Task: estimate the DFT-r2SCAN result for Mg6IrAg3 [P21/m].
Answer: unscreened plasma frequency 5.03 eV, rms band velocity at the Fermi level 7.37 ×10⁵ m/s, ρλ 15.3 ×10⁻¹⁶ Ω m², lowest plasma frequency ωp 4.47 eV, max. plasma freq. 5.75 eV and ρ0λ along the best axis 12.0 ×10⁻¹⁶ Ω m²

Q: What does DFT-r2SCAN give for TiNi₆Zn [P4/mmm, #123]?
A: The unscreened plasma frequency is 3.60 eV, the rms band velocity at the Fermi level is 2.78 ×10⁵ m/s, the ρλ is 12.9 ×10⁻¹⁶ Ω m², the lowest plasma frequency ωp is 3.54 eV, the max. plasma freq. is 3.72 eV and the ρ0λ along the best axis is 11.8 ×10⁻¹⁶ Ω m².

Task: estimate the r2SCAN+U result for Ba₂AmMoO₆ [C2/m, #12].
Answer: unscreened plasma frequency 0.41 eV, rms band velocity at the Fermi level 1.94 ×10⁵ m/s, ρλ 617 ×10⁻¹⁶ Ω m², lowest plasma frequency ωp 0.01 eV, max. plasma freq. 0.53 eV and ρ0λ along the best axis 357 ×10⁻¹⁶ Ω m²

Task: estimate the DFT-r2SCAN result for TiTaMnRu [P4mm, #99].
Answer: unscreened plasma frequency 3.66 eV, rms band velocity at the Fermi level 5.72 ×10⁵ m/s, ρλ 23.3 ×10⁻¹⁶ Ω m², lowest plasma frequency ωp 3.28 eV, max. plasma freq. 3.83 eV and ρ0λ along the best axis 21.7 ×10⁻¹⁶ Ω m²

Q: What does DFT-r2SCAN give for La₂Pt₄CuAs₃ [P-4m2, #115]?
A: The unscreened plasma frequency is 3.45 eV, the rms band velocity at the Fermi level is 4.48 ×10⁵ m/s, the ρλ is 20.0 ×10⁻¹⁶ Ω m², the lowest plasma frequency ωp is 1.97 eV, the max. plasma freq. is 3.99 eV and the ρ0λ along the best axis is 15.3 ×10⁻¹⁶ Ω m².

Q: What does DFT-r2SCAN give for Zr₂NiIr [P2₁/m, #11]?
A: The unscreened plasma frequency is 3.85 eV, the rms band velocity at the Fermi level is 3.62 ×10⁵ m/s, the ρλ is 13.1 ×10⁻¹⁶ Ω m², the lowest plasma frequency ωp is 3.26 eV, the max. plasma freq. is 4.21 eV and the ρ0λ along the best axis is 11.5 ×10⁻¹⁶ Ω m².

Task: estimate the DFT-r2SCAN result for HfZrCSe [P-3m1, #164].
Answer: unscreened plasma frequency 3.02 eV, rms band velocity at the Fermi level 5.74 ×10⁵ m/s, ρλ 33.7 ×10⁻¹⁶ Ω m², lowest plasma frequency ωp 2.39 eV, max. plasma freq. 3.29 eV and ρ0λ along the best axis 28.2 ×10⁻¹⁶ Ω m²

Q: What does DFT-r2SCAN give for Pd₁₅Bi₄Sb [P4/mmm, #123]?
A: The unscreened plasma frequency is 3.99 eV, the rms band velocity at the Fermi level is 3.24 ×10⁵ m/s, the ρλ is 12.2 ×10⁻¹⁶ Ω m², the lowest plasma frequency ωp is 3.63 eV, the max. plasma freq. is 4.16 eV and the ρ0λ along the best axis is 11.2 ×10⁻¹⁶ Ω m².

Task: estimate the DFT-r2SCAN result for ScMgZn₂ [Cmcm, #63].
Answer: unscreened plasma frequency 4.58 eV, rms band velocity at the Fermi level 5.46 ×10⁵ m/s, ρλ 13.9 ×10⁻¹⁶ Ω m², lowest plasma frequency ωp 3.80 eV, max. plasma freq. 5.30 eV and ρ0λ along the best axis 10.6 ×10⁻¹⁶ Ω m²

Q: What does DFT-r2SCAN give for Y₂FeNi [Amm2, #38]?
A: The unscreened plasma frequency is 2.27 eV, the rms band velocity at the Fermi level is 2.71 ×10⁵ m/s, the ρλ is 29.8 ×10⁻¹⁶ Ω m², the lowest plasma frequency ωp is 1.16 eV, the max. plasma freq. is 3.13 eV and the ρ0λ along the best axis is 16.0 ×10⁻¹⁶ Ω m².

Q: What does DFT-r2SCAN give for Ta₂Ni [Fmmm, #69]?
A: The unscreened plasma frequency is 5.68 eV, the rms band velocity at the Fermi level is 4.88 ×10⁵ m/s, the ρλ is 7.90 ×10⁻¹⁶ Ω m², the lowest plasma frequency ωp is 4.89 eV, the max. plasma freq. is 6.97 eV and the ρ0λ along the best axis is 4.90 ×10⁻¹⁶ Ω m².

Q: What does DFT-r2SCAN give for UCoSiC [P4/nmm, #129]?
A: The unscreened plasma frequency is 0.52 eV, the rms band velocity at the Fermi level is 1.49 ×10⁵ m/s, the ρλ is 320 ×10⁻¹⁶ Ω m², the lowest plasma frequency ωp is 0.37 eV, the max. plasma freq. is 0.59 eV and the ρ0λ along the best axis is 285 ×10⁻¹⁶ Ω m².

Q: What does DFT-r2SCAN give for NiPdAgIn [F-43m, #216]?
A: The unscreened plasma frequency is 6.56 eV, the rms band velocity at the Fermi level is 7.28 ×10⁵ m/s and the ρλ is 8.55 ×10⁻¹⁶ Ω m².

Task: estimate the DFT-r2SCAN result for Ca₃Pd₄Sn₇ [C2/m, #12].
Answer: unscreened plasma frequency 3.87 eV, rms band velocity at the Fermi level 5.62 ×10⁵ m/s, ρλ 19.6 ×10⁻¹⁶ Ω m², lowest plasma frequency ωp 3.33 eV, max. plasma freq. 4.48 eV and ρ0λ along the best axis 14.8 ×10⁻¹⁶ Ω m²

Q: What does DFT-r2SCAN give for MnRhCuAu [I-4m2]?
A: The unscreened plasma frequency is 3.64 eV, the rms band velocity at the Fermi level is 3.50 ×10⁵ m/s, the ρλ is 14.4 ×10⁻¹⁶ Ω m², the lowest plasma frequency ωp is 3.10 eV, the max. plasma freq. is 3.88 eV and the ρ0λ along the best axis is 13.3 ×10⁻¹⁶ Ω m².

Task: estimate the DFT-r2SCAN result for Ti₂Zn₂GaAl [P-6m2, #187].
Answer: unscreened plasma frequency 2.78 eV, rms band velocity at the Fermi level 3.60 ×10⁵ m/s, ρλ 24.6 ×10⁻¹⁶ Ω m², lowest plasma frequency ωp 2.07 eV, max. plasma freq. 3.82 eV and ρ0λ along the best axis 13.9 ×10⁻¹⁶ Ω m²

Q: What does DFT-r2SCAN give for LaYAlSi [Amm2, #38]?
A: The unscreened plasma frequency is 2.83 eV, the rms band velocity at the Fermi level is 3.95 ×10⁵ m/s, the ρλ is 25.6 ×10⁻¹⁶ Ω m², the lowest plasma frequency ωp is 2.12 eV, the max. plasma freq. is 3.76 eV and the ρ0λ along the best axis is 16.2 ×10⁻¹⁶ Ω m².

Q: What does DFT-r2SCAN give for Y₂Pt₄InAl [P-3m1, #164]?
A: The unscreened plasma frequency is 4.73 eV, the rms band velocity at the Fermi level is 5.82 ×10⁵ m/s, the ρλ is 14.2 ×10⁻¹⁶ Ω m², the lowest plasma frequency ωp is 3.97 eV, the max. plasma freq. is 5.07 eV and the ρ0λ along the best axis is 12.8 ×10⁻¹⁶ Ω m².

Task: estimate the DFT-r2SCAN result for Ti₂AgAu [Pmma, #51].
Answer: unscreened plasma frequency 3.27 eV, rms band velocity at the Fermi level 3.59 ×10⁵ m/s, ρλ 17.9 ×10⁻¹⁶ Ω m², lowest plasma frequency ωp 2.52 eV, max. plasma freq. 3.91 eV and ρ0λ along the best axis 13.3 ×10⁻¹⁶ Ω m²

Q: What does DFT-r2SCAN give for W₂Ni₈Pt [C2/m, #12]?
A: The unscreened plasma frequency is 2.09 eV, the rms band velocity at the Fermi level is 1.64 ×10⁵ m/s, the ρλ is 20.8 ×10⁻¹⁶ Ω m², the lowest plasma frequency ωp is 1.73 eV, the max. plasma freq. is 2.42 eV and the ρ0λ along the best axis is 15.2 ×10⁻¹⁶ Ω m².

Q: What does DFT-r2SCAN give for SmZn₅ [P6/mmm, #191]?
A: The unscreened plasma frequency is 4.78 eV, the rms band velocity at the Fermi level is 6.94 ×10⁵ m/s, the ρλ is 15.7 ×10⁻¹⁶ Ω m², the lowest plasma frequency ωp is 4.53 eV, the max. plasma freq. is 5.25 eV and the ρ0λ along the best axis is 13.8 ×10⁻¹⁶ Ω m².

Q: What does DFT-r2SCAN give for SrPtIn [Pnma, #62]?
A: The unscreened plasma frequency is 3.89 eV, the rms band velocity at the Fermi level is 5.48 ×10⁵ m/s, the ρλ is 19.1 ×10⁻¹⁶ Ω m², the lowest plasma frequency ωp is 3.40 eV, the max. plasma freq. is 4.69 eV and the ρ0λ along the best axis is 12.8 ×10⁻¹⁶ Ω m².

Q: What does r2SCAN+rVV10 give for Ta4MoSe9S [R3m]?
A: The unscreened plasma frequency is 1.99 eV, the rms band velocity at the Fermi level is 2.89 ×10⁵ m/s, the ρλ is 37.8 ×10⁻¹⁶ Ω m², the lowest plasma frequency ωp is 0.15 eV, the max. plasma freq. is 2.43 eV and the ρ0λ along the best axis is 25.3 ×10⁻¹⁶ Ω m².

Q: What does DFT-r2SCAN give for CuSn₂ [Pnma, #62]?
A: The unscreened plasma frequency is 6.58 eV, the rms band velocity at the Fermi level is 9.81 ×10⁵ m/s, the ρλ is 11.8 ×10⁻¹⁶ Ω m², the lowest plasma frequency ωp is 6.08 eV, the max. plasma freq. is 7.18 eV and the ρ0λ along the best axis is 10.1 ×10⁻¹⁶ Ω m².

Task: estimate the r2SCAN+rVV10 result for Ba₄BiAs₂ [I-42d, #122].
Answer: unscreened plasma frequency 1.49 eV, rms band velocity at the Fermi level 1.64 ×10⁵ m/s, ρλ 43.3 ×10⁻¹⁶ Ω m², lowest plasma frequency ωp 1.41 eV, max. plasma freq. 1.52 eV and ρ0λ along the best axis 40.7 ×10⁻¹⁶ Ω m²

Q: What does r2SCAN+rVV10 give for Hf5P2Te4 [R-3m]?
A: The unscreened plasma frequency is 2.11 eV, the rms band velocity at the Fermi level is 3.88 ×10⁵ m/s, the ρλ is 52.4 ×10⁻¹⁶ Ω m², the lowest plasma frequency ωp is 0.91 eV, the max. plasma freq. is 2.50 eV and the ρ0λ along the best axis is 38.0 ×10⁻¹⁶ Ω m².

Task: estimate the DFT-r2SCAN result for Sr₂ScMg₃Sn₄ [P-4m2, #115].
Answer: unscreened plasma frequency 4.29 eV, rms band velocity at the Fermi level 8.31 ×10⁵ m/s, ρλ 28.6 ×10⁻¹⁶ Ω m², lowest plasma frequency ωp 0.87 eV, max. plasma freq. 5.22 eV and ρ0λ along the best axis 20.0 ×10⁻¹⁶ Ω m²

Q: What does DFT-r2SCAN give for Mg₂Pd₂Ga [C2/c, #15]?
A: The unscreened plasma frequency is 4.75 eV, the rms band velocity at the Fermi level is 7.12 ×10⁵ m/s, the ρλ is 17.1 ×10⁻¹⁶ Ω m², the lowest plasma frequency ωp is 3.77 eV, the max. plasma freq. is 6.27 eV and the ρ0λ along the best axis is 10.8 ×10⁻¹⁶ Ω m².

Task: estimate the DFT-r2SCAN result for Y₆Si₂C [P2₁/c, #14].
Answer: unscreened plasma frequency 1.36 eV, rms band velocity at the Fermi level 1.62 ×10⁵ m/s, ρλ 51.3 ×10⁻¹⁶ Ω m², lowest plasma frequency ωp 1.16 eV, max. plasma freq. 1.51 eV and ρ0λ along the best axis 45.3 ×10⁻¹⁶ Ω m²

Task: estimate the DFT-r2SCAN result for CaYPd2P2 [P-3m1].
Answer: unscreened plasma frequency 4.03 eV, rms band velocity at the Fermi level 7.78 ×10⁵ m/s, ρλ 23.9 ×10⁻¹⁶ Ω m², lowest plasma frequency ωp 0.65 eV, max. plasma freq. 4.91 eV and ρ0λ along the best axis 16.1 ×10⁻¹⁶ Ω m²

Task: estimate the DFT-r2SCAN result for MoPd₂Si₃ [Pmc2₁, #26].
Answer: unscreened plasma frequency 3.46 eV, rms band velocity at the Fermi level 5.03 ×10⁵ m/s, ρλ 22.4 ×10⁻¹⁶ Ω m², lowest plasma frequency ωp 2.16 eV, max. plasma freq. 3.97 eV and ρ0λ along the best axis 16.1 ×10⁻¹⁶ Ω m²

Q: What does DFT-r2SCAN give for Ra₂EuTeO₆ [Fm-3m, #225]?
A: The unscreened plasma frequency is 0.51 eV, the rms band velocity at the Fermi level is 1.49 ×10⁵ m/s, the ρλ is 479 ×10⁻¹⁶ Ω m² and the spin polarization P of the electric current is 33 %.